Calculated properties

Calculations on La2MnIr3As4 (space group P-4m2) with r²SCAN yield a resistivity times mean free path along worst axis of 41.8 ×10⁻¹⁶ Ω m².
Calculations on C20H26O16Zn2 (space group P-1) with r2SCAN+rVV10 yield a mean Bader charge (Zn) of 1.43 e, a mean Bader charge (H) of 0.33 e, a mean Bader charge (C) of 0.43 e and a mean Bader charge (O) of -1.25 e.